Q: What does r2SCAN + spin-orbit coupling give for CdAl4P4Se (space group R3m)?
A: The undoped Seebeck coefficient with scattering by density of states (900 K) is -658 μV/K.

Q: What does r2SCAN + spin-orbit coupling give for In₂CuAgSe₄ (space group I4̄, tetragonal) (remark: The undoped crystal's own electrons and holes change the coefficient by 10 μV/K or more up to 10¹⁸ per cm³ at 300 K, up to 10¹⁹ at 600 K and up to 10²⁰ at 900 K, and the second set's often at heavier doping and lower temperature too. Those values, of which some even have their sign reversed, hang on the gap, and on giving electrons and holes the same relaxation time. r2SCAN usually makes a gap too narrow. HSE06 gives these bands a gap of 0.77 eV)?
A: The undoped Seebeck coefficient with scattering by density of states (300 K) is -135 μV/K, the undoped Seebeck coefficient with scattering by density of states (600 K) is -66 μV/K and the undoped Seebeck coefficient with scattering by density of states (900 K) is -49 μV/K.

Task: estimate the r2SCAN + spin-orbit coupling result for Ag2TeS3 (space group Cc).
Answer: undoped Seebeck coefficient with scattering by density of states (900 K) -686 μV/K

Q: What does HSE06 + spin-orbit coupling give for GaTe (gallium monotelluride) (space group R3̄m, rhombohedral)?
A: The undoped Seebeck coefficient with scattering by density of states (600 K) is 210 μV/K and the undoped Seebeck coefficient with scattering by density of states (900 K) is 113 μV/K.